With r²SCAN, we obtain for Ca2ZrS4 [Pbam] an elastic shear modulus of 32.2 GPa, an elastic modulus of 82.5 GPa, a lateral contraction ratio ν of 0.28, a ρ_calc of 3.11 g/cm3, a bulk modulus B of 62.0 GPa and an A_U of 0.46.
Calculations on Cr2RhIr [Cmmm] with r²SCAN yield an elastic shear modulus of 116 GPa, an elastic modulus of 293 GPa, a lateral contraction ratio ν of 0.26, a ρ_calc of 12.2 g/cm3, a bulk modulus B of 207 GPa and an A_U of 0.99.
With r²SCAN+rVV10, we obtain for Nb2AgSe4 [P3m1, trigonal] an elastic shear modulus of 26.0 GPa, an elastic modulus of 67.6 GPa, a lateral contraction ratio ν of 0.30, a ρ_calc of 6.79 g/cm3, a bulk modulus B of 56.0 GPa and an A_U of 3.2.
As measured, RhSi (P213) has a density of 8.51 g/cm³ (cubic). With r²SCAN, we obtain for B20 RhSi an elastic shear modulus of 95.3 GPa, an elastic modulus of 253 GPa, a lateral contraction ratio ν of 0.33, a ρ_calc of 8.48 g/cm3, a bulk modulus B of 246 GPa and an A_U of 0.04.